Simulation summary

With r²SCAN, we obtain for CaLaS₂ (P4/mmm, #123) a 298.15 K entropy of 123.04 J/(mol K).
Calculations on CrSnO₄ (C2/m, #12) with r2SCAN+U yield a molar heat capacity at constant volume at 50 K of 9.6 J/(mol K), a molar heat capacity at constant volume at 100 K of 35.4 J/(mol K), a molar heat capacity at constant volume at 200 K of 82.2 J/(mol K), a molar heat capacity at constant volume at 298 K of 108.6 J/(mol K), a molar heat capacity at constant volume at 600 K of 136.8 J/(mol K) and a molar heat capacity at constant volume at 1000 K of 144.6 J/(mol K).
Calculations on fluorite-type PtAl₂ (Fm3̄m, #225) with GGA-PBEsol yield an average linear CTE at 300 K of 8.077 ppm/K, a mode-averaged Grüneisen parameter at T = 300 K of 1.524, a constant-pressure heat capacity at 300 K of 69.60 J/(mol K) and a 298.15 K entropy of 87.87 J/(mol K).
With r2SCAN+rVV10, we obtain for PdBi₄ (P4/nbm, #125) an energy above the convex hull of 56 meV atom⁻¹, a cohesive energy per atom of 3.00 eV atom⁻¹, a DOS at EF of 0.42 per eV per atom, a bare linear specific-heat coefficient γb of 5.00 mJ/(mol K²), a calculated density of 11.27 g/cm^3 and a spin-orbit-corrected formation energy per atom of -0.051 eV atom⁻¹.
Calculations on TaNb2Fe (I4/mmm) with r²SCAN yield an energy above the convex hull of 77 meV atom⁻¹, a cohesive energy per atom of 6.34 eV atom⁻¹, a DOS at EF of 0.71 per eV per atom, a bare linear specific-heat coefficient γb of 6.72 mJ/(mol K²), a calculated density of 10.73 g/cm^3 and a spin-orbit-corrected formation energy per atom of 0.027 eV atom⁻¹.
With PBEsol+DMFT, we obtain for the (112̄0) facet of Rh₃Co₄ (R3m, #160) (slab thickness = 3.9 Å) a Sommerfeld coefficient γ of 155.12 mJ/(mol K²).
With r²SCAN, we obtain for Sr₂CaMg₉ (R3̄m, #166) an energy above the convex hull of 35 meV atom⁻¹, a cohesive energy per atom of 1.82 eV atom⁻¹, a DOS at EF of 0.66 per eV per atom, a bare linear specific-heat coefficient γb of 18.6 mJ/(mol K²) and a calculated density of 2.07 g/cm^3.
With r²SCAN, we obtain for HfPd₂Bi (P4/mmm, #123) an energy above the convex hull of 76 meV atom⁻¹, a cohesive energy per atom of 4.77 eV atom⁻¹, a DOS at EF of 0.34 per eV per atom, a bare linear specific-heat coefficient γb of 3.20 mJ/(mol K²), a calculated density of 12.71 g/cm^3 and a spin-orbit-corrected formation energy per atom of -0.528 eV atom⁻¹.
With r2SCAN, harmonic, at constant volume, we obtain for LaGa₂ (P6/mmm, #191) (element: Ga) a harmonic vibrational heat capacity at 298 K calculated with r2SCAN of 72.0 J/(mol K).
Calculations on Sr₄SiSe₂ (C2/m, #12) with PET-MAD, harmonic, at constant volume, on a structure that the potential relaxed and DFT didn't yield a harmonic phonon heat capacity at 298 K calculated with a machine-learned potential of 169.4 J/(mol K).
With r²SCAN, we obtain for NiAl a (V_compound − V_elements)/V_elements of -11.2 %, a heat of formation of -130.6 kJ/mol and an E_hull (compound itself excluded from the hull) of -11.0 kJ/mol.
With r2SCAN, quasi-harmonic to first order, at constant pressure, with the electrons' part, if any, we obtain for LiNbO3-type ZnSnO₃ a Cp(300 K) from r2SCAN of 98.5 J/(mol K).
Calculations on TaNi15Ge4 (P4/mmm) with r²SCAN yield an energy above the convex hull of 0.0 meV atom⁻¹, a cohesive energy per atom of 4.93 eV atom⁻¹, a DOS at EF of 0.21 per eV per atom, a bare linear specific-heat coefficient γb of 10.0 mJ/(mol K²), a calculated density of 10 g/cm^3 and a spin-orbit-corrected formation energy per atom of -0.266 eV atom⁻¹.
Calculations on GeS2 (I-42d) with r²SCAN yield a molar heat capacity at constant volume at 50 K of 18.0 J/(mol K), a molar heat capacity at constant volume at 100 K of 36.6 J/(mol K), a molar heat capacity at constant volume at 200 K of 57.3 J/(mol K), a molar heat capacity at constant volume at 298 K of 65.7 J/(mol K), a molar heat capacity at constant volume at 600 K of 72.3 J/(mol K) and a molar heat capacity at constant volume at 1000 K of 73.8 J/(mol K). As measured, GeS2 (phase not stated) has a heat capacity of 15.702 cal/(mol K) (298 K).
With r²SCAN, we obtain for Ag3Sn with Zn on 9 of 18 Ag sites and Bi on 1 of 6 Sn sites (remark: it fails the test of stability) a (V_compound − V_elements)/V_elements of -0.750 %, a heat of formation of 0.0649 eV/atom and an E_hull (compound itself excluded from the hull) of 0.089 eV/atom.
With r²SCAN, we obtain for Y2In5Ga (Pbam) an energy above the convex hull of 25 meV atom⁻¹, a cohesive energy per atom of 3.40 eV atom⁻¹, a DOS at EF of 0.45 per eV per atom, a bare linear specific-heat coefficient γb of 8.56 mJ/(mol K²) and a calculated density of 7.18 g/cm^3.
With r²SCAN, we obtain for VNi2Ru (P4/mmm) an energy above the convex hull of 4 meV atom⁻¹, a cohesive energy per atom of 5.28 eV atom⁻¹, a DOS at EF of 0.45 per eV per atom, a bare linear specific-heat coefficient γb of 4.28 mJ/(mol K²) and a calculated density of 9.50 g/cm^3.
With r2SCAN, harmonic, at constant volume, we obtain for Hf12Re3Ir49 (Fm-3m) a harmonic vibrational heat capacity at 298 K calculated with r2SCAN of 1530 J/(mol K).
Calculations on PdAs₂O₆ (P3̄1m, #162) with r²SCAN yield a molar heat capacity at constant volume at 50 K of 16.2 J/(mol K), a molar heat capacity at constant volume at 100 K of 51.3 J/(mol K), a molar heat capacity at constant volume at 200 K of 114.3 J/(mol K), a molar heat capacity at constant volume at 298 K of 154.8 J/(mol K), a molar heat capacity at constant volume at 600 K of 202.5 J/(mol K) and a molar heat capacity at constant volume at 1000 K of 216.0 J/(mol K).
With r²SCAN, we obtain for Hf₂ZrBi (P2₁/m, #11) an energy above the convex hull of 0.0 meV atom⁻¹, a cohesive energy per atom of 5.43 eV atom⁻¹, a DOS at EF of 0.81 per eV per atom, a bare linear specific-heat coefficient γb of 7.64 mJ/(mol K²), a calculated density of 11.61 g/cm^3 and a spin-orbit-corrected formation energy per atom of -0.235 eV atom⁻¹.
With r²SCAN, we obtain for YSc4As5 (Immm) an energy above the convex hull of 21 meV atom⁻¹, a cohesive energy per atom of 5.08 eV atom⁻¹, a DOS at EF of 0.10 per eV per atom, a bare linear specific-heat coefficient γb of 2.4 mJ/(mol K²) and a calculated density of 4.99 g/cm^3.
Calculations on Nb₄InGaC₂ (P6̄m2, #187) with r²SCAN yield an energy above the convex hull of 1 meV atom⁻¹, a cohesive energy per atom of 6.34 eV atom⁻¹, a DOS at EF of 0.44 per eV per atom, a bare linear specific-heat coefficient γb of 8.32 mJ/(mol K²) and a calculated density of 7.95 g/cm^3.
Calculations on La₈As₃Te₄Se (R3̄m, #166) with r2SCAN+rVV10 yield an energy above the convex hull of 0.0 meV atom⁻¹, a cohesive energy per atom of 5.43 eV atom⁻¹, a DOS at EF of 0.41 per eV per atom, a bare linear specific-heat coefficient γb of 15.4 mJ/(mol K²), a calculated density of 6.37 g/cm^3 and a spin-orbit-corrected formation energy per atom of -1.947 eV atom⁻¹.
With r2SCAN, harmonic, at constant volume, we obtain for Hf₂TiN₃ (I4/mmm, #139) a harmonic vibrational heat capacity at 298 K calculated with r2SCAN of 116.4 J/(mol K).
Calculations on TiGe₂O₆ (C2/c, #15) with r2SCAN, harmonic yield an upper edge divided by lower edge of the lowest-frequency gap in the r2SCAN phonon spectrum (set to 1 without a gap) of 1.1, a zero-point energy (ZPE) calculated with r2SCAN of 78.4 meV atom⁻¹ and a S_vib(298 K, r2SCAN) of 160.2 J/(mol K).
With r²SCAN, we obtain for Ti₁₂Nb₆Ir (R3̄, #148) an energy above the convex hull of 107 meV atom⁻¹, a cohesive energy per atom of 5.39 eV atom⁻¹, a DOS at EF of 0.78 per eV per atom, a bare linear specific-heat coefficient γb of 34.8 mJ/(mol K²), a calculated density of 6.58 g/cm^3 and a spin-orbit-corrected formation energy per atom of -0.023 eV atom⁻¹.
Calculations on ZrTi₂Ni₆ (P1̄, #2) with r²SCAN yield an energy above the convex hull of 109 meV atom⁻¹, a cohesive energy per atom of 5.12 eV atom⁻¹, a DOS at EF of 0.61 per eV per atom, a bare linear specific-heat coefficient γb of 12.96 mJ/(mol K²) and a calculated density of 7.75 g/cm^3.
With r²SCAN, we obtain for Sc3Co7Ga2 (R-3m) an energy above the convex hull of 40 meV atom⁻¹, a cohesive energy per atom of 4.53 eV atom⁻¹, a DOS at EF of 0.71 per eV per atom, a bare linear specific-heat coefficient γb of 20.0 mJ/(mol K²) and a calculated density of 6.89 g/cm^3.
Calculations on BaCa₂Sb₂ (P3̄m1, #164) with r²SCAN yield a softest optical mode frequency at q = 0 (negative if unstable) of 72.27 cm^-1, an average linear CTE at 300 K of 12.60 ppm/K, a linear thermal expansion coefficient perpendicular to the c axis at 300 K of 11.19 ppm/K, a CTE ∥ c at 300 K of 15.43 ppm/K, a mode-averaged Grüneisen parameter at T = 300 K of 1.160 and a constant-pressure heat capacity at 300 K of 122.55 J/(mol K).
With r²SCAN, we obtain for ScCuSb₂ (P4/nmm, #129) an energy above the convex hull of 57 meV atom⁻¹, a cohesive energy per atom of 3.76 eV atom⁻¹, a DOS at EF of 0.33 per eV per atom, a bare linear specific-heat coefficient γb of 3.16 mJ/(mol K²), a calculated density of 6.97 g/cm^3 and a spin-orbit-corrected formation energy per atom of -0.502 eV atom⁻¹.
Calculations on TiNbC (R3m, #160) with PBEsol+DMFT yield a Sommerfeld coefficient γ of 5.652 mJ/(mol K²).
With r²SCAN, we obtain for La₂Ir₃AgAs₄ (P4̄m2, #115) an energy above the convex hull of 78 meV atom⁻¹, a cohesive energy per atom of 5.18 eV atom⁻¹, a DOS at EF of 0.46 per eV per atom, a bare linear specific-heat coefficient γb of 10.8 mJ/(mol K²), a calculated density of 10.82 g/cm^3 and a spin-orbit-corrected formation energy per atom of -0.815 eV atom⁻¹.